Computed values

According to HSE06 with r2SCAN's spin-orbit shift, MoSTe on PtSTe has a computed energy gap of PtSTe of 1.23 eV and a computed energy gap of MoSTe of 1.49 eV.